At the r²SCAN+rVV10 level, Hg2ZnBr2Cl2 (C2, No. 5) shows a net moment of 0.00 μB per formula unit.

At the PBE level, V3Se7 (C2/m, No. 12) shows a net moment of 0.72 μB per formula unit.

At the r2SCAN level, Mn5GaN2 (Cmcm, No. 63) shows a net moment of 6.5 μB per formula unit.

According to optB86b-vdW, BaIr2P2 (I4/mmm) has a net moment of 0.00 μB per formula unit.